ordered Hg0.75Cd0.25S (space group I-42m, tetragonal)
functional: r2SCAN+rVV10
CV,m at 50 K: 21.2 J/(mol K)
CV,m at 100 K: 32.4 J/(mol K)
CV,m at 200 K: 43.4 J/(mol K)
CV,m at 298 K: 46.8 J/(mol K)
CV,m at 600 K: 49.0 J/(mol K)
CV,m at 1000 K: 49.6 J/(mol K)

Bi1 O6 Ta1 Zr1 (space group P-31c, trigonal)
functional: r²SCAN
vib. entropy (50 K): 25.2 J/(mol K)
vib. entropy (100 K): 65.7 J/(mol K)
vib. entropy (200 K): 143.1 J/(mol K)
vib. entropy (298 K): 207.0 J/(mol K)
vib. entropy (600 K): 343.8 J/(mol K)
vib. entropy (1000 K): 453.6 J/(mol K)